Calculated properties

formula & space group & case & theory & remark & result \\
\hline
K2AgSb3O9 & Pn-3 & interstitial O & r²SCAN with HSE06 band edges & further charges may be stable & ZPL energy for electron capture by the 0 charge state 1.64 eV; E$_{rel}$ (e⁻ capture at q = 0) 0.97 eV; peak photon energy emitted if electron capture by the 0 charge state is radiative 0.66 eV; full width at half maximum of the emission band at 300 K for electron capture at charge 0 0.59 eV \\
Mg3Zr2TaN6 & C2/m & - & r2SCAN & metallic, and in good metals electrons carry most of the heat & Pugh ratio (K/G) 1.40; longitudinal wave speed c$_L$ 7.80 km/s; shear sound velocity 4.71 km/s; mean acoustic wave velocity 5.21 km/s; Debye temperature 696 K; minimum phonon thermal conductivity 1.9 W/m·K \\